Simulation summary

Task: estimate the r²SCAN result for monoclinic Hf5ZrN4 [C2/m].
Answer: E above hull 76 meV per atom, cohesion energy 7.20 eV/atom, N(EF) 0.42 per eV per atom, Sommerfeld constant without mass enhancement 10.0 mJ/(mol K²), mass per unit volume 12.33 g/cm³ and ΔEf with SOC -1.534 eV/atom

Q: What does r2SCAN+U give for Sr3LaNi2O8 [Amm2]?
A: The E above hull is 0.0 meV per atom, the N(EF) is 0.07 per eV per atom, the Sommerfeld constant without mass enhancement is 2.4 mJ/(mol K²) and the mass per unit volume is 5.98 g/cm³.

Q: What does r²SCAN give for hexagonal Ta2Zn3Al [P63/mmc]?
A: The E above hull is 0.0 meV per atom, the cohesion energy is 4.24 eV/atom, the N(EF) is 0.40 per eV per atom, the Sommerfeld constant without mass enhancement is 5.64 mJ/(mol K²), the mass per unit volume is 10.99 g/cm³ and the ΔEf with SOC is -0.258 eV/atom.

Task: estimate the r²SCAN result for orthorhombic Ir5Ga3 [Cmmm].
Answer: E above hull 92 meV per atom, cohesion energy 5.76 eV/atom, N(EF) 0.58 per eV per atom, Sommerfeld constant without mass enhancement 10.96 mJ/(mol K²), mass per unit volume 17.22 g/cm³ and ΔEf with SOC -0.221 eV/atom

Q: What does PBEsol+DMFT give for cubic MoAl [Fd-3m]?
A: The Sommerfeld coefficient is 1.240 mJ/(mol K²).

Q: What does r²SCAN give for orthorhombic Ba2CaWN4 [Fddd]?
A: The molar heat capacity at constant volume at 50 K is 52.0 J/(mol K), the molar heat capacity at constant volume at 100 K is 96.0 J/(mol K), the molar heat capacity at constant volume at 200 K is 140.8 J/(mol K), the molar heat capacity at constant volume at 298 K is 162.4 J/(mol K), the molar heat capacity at constant volume at 600 K is 187.2 J/(mol K) and the molar heat capacity at constant volume at 1000 K is 194.4 J/(mol K).

Q: What does r²SCAN give for tetragonal ScZrPd [P4mm]?
A: The E above hull is 52 meV per atom, the cohesion energy is 5.16 eV/atom, the N(EF) is 0.73 per eV per atom, the Sommerfeld constant without mass enhancement is 5.19 mJ/(mol K²) and the mass per unit volume is 6.73 g/cm³.

Task: estimate the r²SCAN result for trigonal VCrAl [P3m1].
Answer: cohesion energy 4.09 eV/atom, N(EF) 0.41 per eV per atom, Sommerfeld constant without mass enhancement 2.91 mJ/(mol K²) and mass per unit volume 5.26 g/cm³

Task: estimate the r2SCAN+rVV10 result for a-Pb0.4Bi0.35Ga0.25O1.3 (remark: a learned potential made the glass).
Answer: S_vib(300 K) 3.57 k_B per atom and ZPE 50.6 meV per atom

Q: What does r2SCAN, quasi-harmonic to first order, at constant pressure, with the electrons' part, if any give for orthorhombic AlNbO3 [Pmn21]?
A: The r2SCAN-calculated heat capacity Cp at room temperature is 85.0 J/(mol K).

Q: What does r2SCAN, quasi-harmonic to first order, at constant pressure, with the electrons' part, if any give for zircon lutetium orthovanadate (LuVO4)?
A: The r2SCAN-calculated heat capacity Cp at room temperature is 111.6 J/(mol K).

Task: estimate the PBEsol+DMFT result for Re2IrNi3Ga2 [P-4m2] (on the lattice of Mn2IrNi3Ga2).
Answer: Sommerfeld coefficient 18.272 mJ/(mol K²)

Q: What does r²SCAN give for CaRh6As4 [P-6m2]?
A: The S_vib at 50 K is 30 J/(mol K), the S_vib at 100 K is 114 J/(mol K), the S_vib at 200 K is 261 J/(mol K), the S_vib at 298 K is 361 J/(mol K), the S_vib at 600 K is 547 J/(mol K) and the S_vib at 1000 K is 685 J/(mol K).

Task: estimate the r2SCAN, quasi-harmonic to first order, at constant pressure, with the electrons' part, if any result for monoclinic Y2Mo2C3 [C2/m].
Answer: r2SCAN-calculated heat capacity Cp at room temperature 140.0 J/(mol K)

Q: What does r²SCAN give for tetragonal HfNi4Al3 [P4/mmm]?
A: The E above hull is 61 meV per atom, the cohesion energy is 5.07 eV/atom, the N(EF) is 0.47 per eV per atom, the Sommerfeld constant without mass enhancement is 8.88 mJ/(mol K²), the mass per unit volume is 7.98 g/cm³ and the ΔEf with SOC is -0.605 eV/atom.

Task: estimate the r2SCAN+rVV10 result for orthorhombic K2LaCl5 [Pnma].
Answer: S_vib at 50 K 41.6 J/(mol K), S_vib at 100 K 118.4 J/(mol K), S_vib at 200 K 234.4 J/(mol K), S_vib at 298 K 308.8 J/(mol K), S_vib at 600 K 445.6 J/(mol K) and S_vib at 1000 K 546.4 J/(mol K)

Task: estimate the r²SCAN result for Y2Pd2Si [C2/c].
Answer: E above hull 74 meV per atom, cohesion energy 5.15 eV/atom, N(EF) 0.39 per eV per atom, Sommerfeld constant without mass enhancement 4.60 mJ/(mol K²) and mass per unit volume 6.99 g/cm³

Q: What does r²SCAN give for orthorhombic Ba6MgZn2 [Immm]?
A: The E above hull is 27 meV per atom, the cohesion energy is 1.96 eV/atom, the N(EF) is 0.79 per eV per atom, the Sommerfeld constant without mass enhancement is 16.74 mJ/(mol K²) and the mass per unit volume is 3.89 g/cm³.

Q: What does r²SCAN give for tetragonal Mn6CoPt [P4/mmm]?
A: The E above hull is 74 meV per atom, the cohesion energy is 3.97 eV/atom, the N(EF) is 0.36 per eV per atom, the Sommerfeld constant without mass enhancement is 6.88 mJ/(mol K²), the mass per unit volume is 9.00 g/cm³ and the ΔEf with SOC is -0.248 eV/atom.

Task: estimate the a learned potential, harmonic, at constant volume, without any electrons' part, on a structure that the potential relaxed and DFT didn't result for trigonal Sc2MoO6 [P321].
Answer: constant-volume heat capacity CV at 298 K (MLIP, harmonic approximation) 165.6 J/(mol K)

Q: What does r2SCAN+rVV10, harmonic give for HgBr2 [R-3m]?
A: The ω_upper/ω_lower of the lowest phonon gap (r2SCAN, 1 if none) is 1, the zero-point energy (ZPE) calculated with r2SCAN is 15.8 meV per atom and the vibrational contribution to the entropy at 298 K using the r²SCAN functional is 155.4 J/(mol K).
When HgBr2 (Cmc21) is measured, the standard entropy is 172 J/(mol K) (298 K).

Q: What does r²SCAN give for orthorhombic Sc4NiC2 [Cmcm]?
A: The E above hull is 108 meV per atom, the cohesion energy is 5.61 eV/atom, the N(EF) is 0.55 per eV per atom, the Sommerfeld constant without mass enhancement is 9.10 mJ/(mol K²) and the mass per unit volume is 3.99 g/cm³.

Task: estimate the r²SCAN result for Ag2Cr2TiS6 [P-31m].
Answer: molar heat capacity at constant volume at 50 K 72 J/(mol K), molar heat capacity at constant volume at 100 K 146 J/(mol K), molar heat capacity at constant volume at 200 K 224 J/(mol K), molar heat capacity at constant volume at 298 K 250 J/(mol K), molar heat capacity at constant volume at 600 K 267 J/(mol K) and molar heat capacity at constant volume at 1000 K 272 J/(mol K)

Task: estimate the r²SCAN result for orthorhombic Mn2FeAl [Pmmm].
Answer: E above hull 29 meV per atom, cohesion energy 3.84 eV/atom, N(EF) 0.49 per eV per atom, Sommerfeld constant without mass enhancement 4.64 mJ/(mol K²) and mass per unit volume 6.02 g/cm³